Calculated properties

| Formula | Space group | Theory | Result |
|---|---|---|---|
| TlCr3S5 | C2/m | r2SCAN | energy above hull 0.0 meV/atom; cohesive energy 4.02 eV/atom; density 5.00 g/cm³; formation energy with spin-orbit coupling -0.970 eV/atom |
| HfP2Se6 | Fdd2 | r2SCAN+rVV10 | energy above hull 0.0 meV/atom; cohesive energy 3.90 eV/atom; density 4.54 g/cm³; formation energy with spin-orbit coupling -0.570 eV/atom |
| Cs2ZnGeS4 | Fddd | r2SCAN+rVV10 | energy above hull 0.0 meV/atom; cohesive energy 3.57 eV/atom; density 3.67 g/cm³ |
| Na2PbSnF6 | R3 | r2SCAN | energy above hull 36 meV/atom; cohesive energy 4.01 eV/atom; density 5.09 g/cm³; formation energy with spin-orbit coupling -2.618 eV/atom |
| Rb3CaGe2Cl9 | P-3m1 | r2SCAN+rVV10 | energy above hull 55 meV/atom; cohesive energy 3.51 eV/atom; density 2.91 g/cm³ |
| MgIn2GeN4 | I-42m | r2SCAN | energy above hull 40 meV/atom; cohesive energy 4.07 eV/atom; density 5.84 g/cm³ |
| CsCrTe2O8 | P-3 | r2SCAN | energy above hull 177 meV/atom; cohesive energy 3.98 eV/atom; density 4.36 g/cm³; formation energy with spin-orbit coupling -1.351 eV/atom |
| P4ON6 | Pnnm | r2SCAN | energy above hull 0.0 meV/atom; cohesive energy 4.76 eV/atom; density 2.59 g/cm³ |
| Rb3Pu(PO4)2 | C2/m | r2SCAN | energy above hull 0.0 meV/atom; cohesive energy 5.19 eV/atom; density 4.86 g/cm³; formation energy with spin-orbit coupling -2.687 eV/atom |
| Sr2WO5 | Pnma | r2SCAN | energy above hull 13 meV/atom; cohesive energy 6.18 eV/atom; density 6.66 g/cm³; formation energy with spin-orbit coupling -2.950 eV/atom |
| K2HgHCl5 | Cmc21 | r2SCAN+rVV10 | energy above hull 22 meV/atom; cohesive energy 2.73 eV/atom; density 3.38 g/cm³; formation energy with spin-orbit coupling -1.449 eV/atom |
| Rb2PtF8 | C2/m | r2SCAN | energy above hull 41 meV/atom; cohesive energy 3.22 eV/atom; density 3.87 g/cm³; formation energy with spin-orbit coupling -1.956 eV/atom |
| Fe3Cr2Ti(PO4)6 | P1 | r2SCAN+U | energy above hull 62 meV/atom; density 3.42 g/cm³ |
| Fe3Am(BO3)4 | C2 | r2SCAN+U | energy above hull 15 meV/atom; density 5.28 g/cm³; formation energy with spin-orbit coupling -2.424 eV/atom |
| PdTeBr2 | P-1 | r2SCAN+rVV10 | energy above hull 0.0 meV/atom; cohesive energy 2.90 eV/atom; density 6.10 g/cm³; formation energy with spin-orbit coupling -0.420 eV/atom |
| LiCe2ScS5 | Cmc21 | r2SCAN | energy above hull 51 meV/atom; cohesive energy 5.34 eV/atom; density 4.33 g/cm³ |
| Ba2YGaO5 | P21/c | r2SCAN | energy above hull 0.0 meV/atom; cohesive energy 5.83 eV/atom; density 5.73 g/cm³ |
| KNaSrBr4 | Imma | r2SCAN+rVV10 | energy above hull 58 meV/atom; cohesive energy 3.49 eV/atom; density 3.28 g/cm³ |
| Sr2(NO3)(OH)3 | P-62m | r2SCAN | energy above hull 0.0 meV/atom; cohesive energy 4.40 eV/atom; density 3.57 g/cm³ |
| RbNaZrTe3 | C2/c | r2SCAN+rVV10 | energy above hull 43 meV/atom; cohesive energy 3.71 eV/atom; density 4.36 g/cm³; formation energy with spin-orbit coupling -1.124 eV/atom |
| Fr4RhO4 | C2/m | r2SCAN+rVV10 | energy above hull 0.0 meV/atom; density 7.70 g/cm³; formation energy with spin-orbit coupling -1.272 eV/atom |
| Rb2SrAs2O6 | C2/m | r2SCAN | energy above hull 35 meV/atom; cohesive energy 4.38 eV/atom; density 4.12 g/cm³ |
| Ca3In | P63/mmc | r2SCAN | energy above hull 64 meV/atom; cohesive energy 2.49 eV/atom; density 2.97 g/cm³ |
| Rb2KMoO4 | C2 | r2SCAN+U | energy above hull 18 meV/atom; density 3.79 g/cm³ |